Calculated properties

compound & space group & system & theory & result \\
\hline
tetragonal SrCuO$_2$ & - & - & PBEsol+DMFT & linear specific heat coefficient γ 2.808 mJ/(mol K²) \\
Gd3NbO7 & C2221 & - & DFT-r2SCAN & vibrational contribution to the entropy at 50 K 21 J/(mol K); vibrational contribution to the entropy at 100 K 70 J/(mol K); vibrational contribution to the entropy at 200 K 168 J/(mol K); vibrational contribution to the entropy at 298 K 250 J/(mol K); vibrational contribution to the entropy at 600 K 419 J/(mol K); vibrational contribution to the entropy at 1000 K 554 J/(mol K) \\
CaRhSiN & P4/nmm & - & PBEsol+DMFT & linear specific heat coefficient γ 0.824 mJ/(mol K²) \\
tetragonal CaLaRu$_2$Sn$_2$ & P4mm, No. 99 & +1.5% biaxial strain in the (001) plane & PBEsol+DMFT & linear specific heat coefficient γ 9.102 mJ/(mol K²) \\
orthorhombic ErCoCu & Imma, No. 74 & - & PBEsol+DMFT & linear specific heat coefficient γ 9.147 mJ/(mol K²) \\
monoclinic Mg$_2$C$_3$ (magnesium sesquicarbide) & C2/m, No. 12 & - & r2SCAN, harmonic & band-edge frequency ratio f$_{upper}$/f$_{lower}$ of the first phononic bandgap calculated with r2SCAN (1 if no gap exists) 1.09; vibrational zero-point energy at the r²SCAN level 93.3 meV atom⁻¹; vibrational entropy S$_{vib}$ at 298 K (r2SCAN) 74.5 J/(mol K) \\
trigonal HfTaMoO$_6$ & P-31c, No. 163 & - & r2SCAN+U & C$_V$,m at 50 K 24.3 J/(mol K); C$_V$,m at 100 K 64.8 J/(mol K); C$_V$,m at 200 K 132.3 J/(mol K); C$_V$,m at 298 K 169.2 J/(mol K); C$_V$,m at 600 K 207.9 J/(mol K); C$_V$,m at 1000 K 217.8 J/(mol K) \\
tetragonal FeCo$_8$ & I4/mmm, No. 139 & - & DFT-r2SCAN & energy above hull (E$_{hull}$) 44 meV atom⁻¹; E$_{coh}$ 4.73 eV atom⁻¹; D(E$_F$) 0.72 per eV per atom; bare Sommerfeld coefficient 15.21 mJ/(mol K²); theoretical density 8.88 g/cm^3 \\
orthorhombic BaSrAuGe$_2$Si & Fmmm, No. 69 & - & DFT-r2SCAN & energy above hull (E$_{hull}$) 8 meV atom⁻¹; E$_{coh}$ 3.99 eV atom⁻¹; D(E$_F$) 0.15 per eV per atom; bare Sommerfeld coefficient 2.10 mJ/(mol K²); theoretical density 6.35 g/cm^3; DFT+SOC formation energy -0.718 eV atom⁻¹ \\
orthorhombic YRuSi & Pnma, No. 62 & - & DFT-r2SCAN & vibrational contribution to the entropy at 50 K 6.3 J/(mol K); vibrational contribution to the entropy at 100 K 26.4 J/(mol K); vibrational contribution to the entropy at 200 K 63.3 J/(mol K); vibrational contribution to the entropy at 298 K 89.7 J/(mol K); vibrational contribution to the entropy at 600 K 139.5 J/(mol K); vibrational contribution to the entropy at 1000 K 177.3 J/(mol K) \\
rhombohedral YIr$_3$ & R-3m, No. 166 & - & DFT-r2SCAN & energy above hull (E$_{hull}$) 12 meV atom⁻¹; E$_{coh}$ 7.02 eV atom⁻¹; D(E$_F$) 0.91 per eV per atom; bare Sommerfeld coefficient 8.56 mJ/(mol K²); theoretical density 15.75 g/cm^3; DFT+SOC formation energy -0.653 eV atom⁻¹ \\
hexagonal Nb$_2$Mn$_3$Al & P6$_3$/mmc, No. 194 & - & PBEsol+DMFT & linear specific heat coefficient γ 41.838 mJ/(mol K²) \\